PET-MAD-S 1.6 (machine-learned potential) gives monoclinic ordered HgS0.75Te0.25 (Pm, monoclinic) a unit cell volume (8 atoms) of 226.6 Å³ and a volume per atom of 28.32 Å³.